Q: What does r2SCAN give for KSmHP3O10 (space group P-1)?
A: The m*_DOS (electrons) is 0.54 m_0, the conduction-band effective DOS at 300 K is 1e+19 per cm³, the spacing of the two lowest CBs is 0.51 eV, the mh* is 7.8 m_0, the density-of-states mass md* for holes is 6.1 m_0 and the effective density of states in the valence band at 300 K is 3.8e+20 per cm³.

Q: What does r2SCAN give for HfVCr4 (space group F-43m)?
A: The free-carrier plasma energy without interband screening is 4.42 eV, the first (lowest) plasmon energy is 10.35 eV, the plasmonic FOM (−Re ε/Im ε) at 633 nm is 0.01, the opaque-surface solar absorptance α_sol is 36 %, the daylight transmittance of a 10 nm film is 9 % and the average imaginary part of the interband relative permittivity (800–2500 nm) is 34.